Calculated properties

- Ga4PAs2Sb (I-4): DFT (LDA) unit cell volume 367.2 Å³, number of formula units Z 2, volume per atom 22.95 Å³
- KLiTe (P4/nmm): rev-vdW-DF2 unit cell volume (Z = 2) 176.3 Å³, volume per atom 29.38 Å³
- CaAuBi (R3m): r2SCAN+rVV10 unit cell volume (hexagonal axes) 486.7 Å³, number of atoms in the cell 18
- Pt3Ag3Au (P6_3/m): DFT (r2SCAN) unit cell volume (Z = 2) 228.8 Å³, volume per atom 16.34 Å³